First-principles data

Formula	Space group	Theory	Result
Nb2Sn	Cmmm	GGA-PBEsol	unit-cell volume (12 atoms) 222.4 Å³
chalcopyrite magnesium silicon diphosphide	-	r²SCAN	unit-cell volume 333.8 Å³; number of formula units Z 4
Gd2RuO5	C2/c, #15	r²SCAN	unit-cell volume (32 atoms) 421.4 Å³
LuAsO4	I41/a	r²SCAN	unit-cell volume 268.8 Å³; number of formula units Z 4
TiSi3O8	Pmmm, #47	MS-B86bl	unit-cell volume 104.2 Å³; number of formula units Z 1
Co3Pd3In2Sb2	Pmm2, #25	PET-OMat-S (machine-learned potential)	unit-cell volume 176.3 Å³; number of atoms in the cell 10
Ge5Si3	P3m1, #156	r²SCAN	unit-cell volume 346.8 Å³; number of formula units Z 2
SnSF2	I-4m2, #119	r²SCAN+rVV10	unit-cell volume (Z = 4) 293.9 Å³; volume per atom 18.37 Å³
CdHg4S3Te2	Cm, #8	optB88-vdW	unit-cell volume 605.4 Å³; number of atoms in the cell 20
W3O8	Cmmm, #65	r²SCAN	unit-cell volume 251.2 Å³; number of atoms in the cell 22
rubidium hexafluoroplumbate(IV)	P63mc, #186	r²SCAN	unit-cell volume 325.6 Å³; number of atoms in the cell 18
GaVSe2O8	P21/c	r²SCAN+U+rVV10	unit-cell volume (Z = 4) 609.1 Å³; volume per atom 12.69 Å³
Mn3Ni4Sb3	P3m1, #156	r²SCAN	unit-cell volume (Z = 1) 157.8 Å³; volume per atom 15.78 Å³
MgZn3S4	Pmm2, #25	MACE-MPA-0 (machine-learned potential)	unit-cell volume 167.4 Å³; number of formula units Z 1; volume per atom 20.92 Å³
CdPbAs2	I-42d	GGA-PBEsol	unit-cell volume (Z = 4) 472.4 Å³; volume per atom 29.52 Å³
gupeiite (triiron silicide)	-	GGA-PBEsol	unit-cell volume 169.0 Å³; number of atoms in the cell 16